Calculated properties

* Pb2ZrSnO6 (lead zirconium tin oxide) (No. 99): DFT (r2SCAN) me* 0.34 m_0
* K2Pt (Fm-3m): DFT-PBE calculated smallest valence-to-conduction band gap at the same k-point 1.383 eV
* Hg2UO4 (mercury uranium oxide) (No. 12): r²SCAN+rVV10 volume 15.2 Å³/atom
* NaAgMnTe2 (sodium silver manganese telluride) (No. 43): DFT (r2SCAN) crystal density 4.85 g/cc, formation energy ΔEcp relative to the most competing phases 50 meV/atom, cohesive energy 2.93 eV per atom